At the GGA-PBEsol level, CuAuO2 (space group R-3m) shows a unit cell volume (hexagonal axes) of 171.4 Å³ and a number of atoms in the cell of 12.
At the r2SCAN+rVV10 level, PbYBiZrO6 (space group P4bm) shows a unit cell volume of 299.0 Å³ and a number of formula units Z of 2.
At the GGA-PBEsol level, cubic perovskite barium ruthenate (space group Pm-3m) (remark: doubtful) shows a volume of the conventional unit cell (5 atoms) of 62.63 Å³.
At the HSE level, SrAg4Sb2 (space group R-3m) shows a unit cell volume (hexagonal axes) of 499.4 Å³ and a number of formula units Z of 3.